First-principles data

We ran LDA on SnC [Imm2] and found that its lowest ω_opt(Γ) (< 0 if imaginary) is 105.4 cm-1.

We ran r2SCAN+rVV10 on In3NaK2I6 [#12] and found that its n(K 3p) per atom summed over filled states is 6.0, its centre of gravity of the occupied K 3p states with respect to the top of the valence band is -13.53 eV, its n(In 5s) per atom summed over filled states is 2.0, its centre of gravity of the occupied In 5s states with respect to the top of the valence band is -2.75 eV, its n(In 5p) per atom summed over filled states is 1.0 and its n(I 5p) per atom summed over filled states is 5.5.